Calculated properties

crystal & space group & case & theory & remark & result & observed \\
\hline
Mg$_4$Ni$_4$GeSb$_3$ & P$\bar{4}$3m & - & r²SCAN+rVV10 & - & volume 18 A^3/atom & - \\
Hf$_5$RuRh$_4$ & P4/mmm & - & r2SCAN meta-GGA & - & number of 5d electrons per hafnium atom in filled states 2.8; occupied Hf 5d band center relative to the Fermi level -3.31 eV; number of 4d electrons per ruthenium atom in filled states 7.4; occupied Ru 4d band center relative to the Fermi level -3.08 eV; number of 4d electrons per rhodium atom in filled states 8.3; occupied Rh 4d band center relative to the Fermi level -3.44 eV & - \\
Ni$_2$Pt$_5$Ge & Pbam & - & r2SCAN meta-GGA & - & nearest-neighbour Pt–Ge distance 2.53 angstrom; nearest-neighbour Ni–Pt distance 2.61 angstrom & - \\
KLi$_2$CeSb$_2$ & P$\bar{3}$m1 & - & r²SCAN+rVV10 & - & formation energy -0.9 eV atom⁻¹ & - \\
VCu$_2$Al & Fm$\bar{3}$m & - & DFT (PBEsol) & - & magnetic moment 0.3 μB/atom & - \\
(NH$_4$)$_2$MgF$_4$ & P2$_1$/c & - & r²SCAN+rVV10 & - & C46 -2.7 GPa & - \\
AgCuAl$_2$Se$_4$ & I$\bar{4}$2m & - & HSE06 hybrid DFT & - & theoretical direct gap E$_g$^dir 1.75 eV; theoretical E$_g$^SOC 1.71 eV & - \\
Zr3AgGa3 & C2/m & - & r2SCAN meta-GGA & - & theoretical energy gap 0.0 eV & - \\
Ba2PaOsO8 & P-1 & - & r2SCAN meta-GGA & - & nearest-neighbour Os–O distance 1.81 angstrom; nearest-neighbour Pa–O distance 1.97 angstrom; nearest-neighbour Ba–O distance 2.62 angstrom & - \\
CsRb$_3$Hg$_2$Pb$_2$ & Pm & - & r2SCAN meta-GGA & - & ΔE$_{hull}$ 10 meV per atom; cohesion energy 1.49 eV atom⁻¹; density 5.64 g/cm3; formation enthalpy with spin-orbit coupling -0.341 eV atom⁻¹ & - \\
perovskite-type GdRh$_3$B & - & - & r2SCAN meta-GGA & - & Gd atomic magnetic moment μ(Gd) 7.06 Bohr magnetons; Rh atomic magnetic moment μ(Rh) -0.29 Bohr magnetons & - \\
BaPd(010) covered by Mg(0001) & - & - & r²SCAN+rVV10 & - & work of separation W$_{sep}$ 0.734 J m-2; closest atomic contact across the interface 2.79 angstrom; ΔΦ (Mg relative to BaPd) 1.73 eV & - \\
Rb$_2$W$_2$O$_7$ & Pbam & - & r2SCAN meta-GGA & - & m$_h$* along c 1.1 m₀ & - \\
corundum-type Ti$_2$O$_3$ & - & - & r²SCAN+rVV10 & - & isotropic shear modulus 96.9 GPa; polycrystalline Young's modulus E 256 GPa; Poisson coefficient ν in the isotropic approximation 0.320; c$_{11}$ 363 GPa; c$_{12}$ 166 GPa; c$_{13}$ 188 GPa & shear modulus 94.5 GPa, Poisson's ratio 0.302 (α-Al2O3 type, 296 K, Hill average of single-crystal constants, ultrasonic pulse) \\
Al$_2$NP & R3m & -4.5% biaxial strain in the (0001) plane & rSCAN & - & volume 14 A^3/atom & - \\
CaGe$_2$O$_5$(010) covered by ScGe$_2$(010) & - & - & r²SCAN+rVV10 with HSE06 band edges & this method failed a lab check: a barrier's change between two metals on one substrate & Schottky barrier Φ$_n$ 0.29 eV; Schottky barrier Φ$_p$ 4.38 eV & - \\
La$_2$TeS & R3m & - & WC & doubtful: the average over energy may be far from the value at the Fermi level itself, and can even change the other way & N(E) within ~0.2 eV of E$_F$ 0.236 states/eV per atom & - \\
Ti$_3$Fe$_2$Rh & P4/mmm & - & r2SCAN meta-GGA & - & Curie point 761 K; mean-field ordering temperature 939 K; θ$_{CW}$ 939 K & - \\
CaMgPt$_2$Ga$_4$ & Amm2 & - & r2SCAN meta-GGA & - & hyperbolic spectral bandwidth Δ(ħω) 0.00 eV; average imaginary part of the interband relative permittivity (800–2500 nm) 35 & - \\
LiPrSn & P6$_3$mc & - & r2SCAN meta-GGA & - & rms displacement of Li along c at 298 K 0.223 angstrom; Li RMS displacement ⊥ c at 298 K 0.111 angstrom; rms displacement of Pr along c at 298 K 0.085 angstrom; Pr RMS displacement ⊥ c at 298 K 0.101 angstrom; rms displacement of Sn along c at 298 K 0.108 angstrom; Sn RMS displacement ⊥ c at 298 K 0.085 angstrom & - \\
Cd4Te3Se & Pmm2 & - & r²SCAN+rVV10 & - & compression modulus 45 GPa & - \\
YIrP & P$\bar{6}$m2 & - & WC & - & N(E) within ~0.2 eV of E$_F$ 0.671 states/eV per atom; mean carrier speed at the Fermi energy 4.751 10⁵ m/s & - \\
YHfAg$_6$ & Pmm2 & - & r2SCAN meta-GGA & - & C44 38.0 GPa; C55 25.9 GPa; C66 29.4 GPa & - \\
V2GaC & R3m & - & r2SCAN meta-GGA & - & worst-axis resistivity scaling figure of merit ρ$_0$ × λ 34.9 ×10⁻¹⁶ Ω m² & - \\